First-principles data

Si7C2Ge5 [C2], Sn replacing Si (site 4 of 4), site fraction 1/21
functional: r²SCAN+SOC
remark: doubtful: it includes the strain energy of another functional's geometry
substitution energy: 0.6 eV

FeSb4 [C2], Pt replacing Fe, site fraction 1/6
functional: DFT (PBEsol)
substitution energy: -0.6 eV

AlB2-type magnesium diboride, Bi replacing Mg, site fraction 1/8
functional: DFT (PBEsol)
substitution energy: 3.4 eV

Ti2TaW2N5 [P3m1], P replacing N (next to 3 Ta and 3 Ti), site fraction 1/20
functional: PET-MAD-S 1.6 (machine-learned potential)
substitution energy: 3.6 eV

Ni6Sn7Bi [Pm], Ga replacing Sn (site 5 of 7), site fraction 1/14
functional: PET-OMAD-S (machine-learned potential)
substitution energy: 0.1 eV

Ga4N3P [Pm], C replacing N (site 3 of 3), site fraction 1/12
functional: r2SCAN meta-GGA
substitution energy: 2.0 eV

Tl2ZrBr6 [C2/m], Cd replacing Tl, site fraction 1/8
functional: r²SCAN+rVV10
remark: doubtful: it includes the strain energy of another functional's geometry
substitution energy: 1.7 eV

Ti6FeIn2 [P-62m], W replacing Ti (13-fold site), site fraction 1/18
functional: r2SCAN meta-GGA
substitution energy: 1.1 eV